DFT results

Crystal  Symmetry  Theory  Zero-point vibrational energy (ZPVE) from a machine-learning interatomic potential [meV per atom]  MLIP vibrational entropy S_vib at 298 K [J/(mol K)]
Mg3B5H21  Cc, No. 9  a learned potential, harmonic, on a structure that the potential relaxed and DFT didn't  202.7  310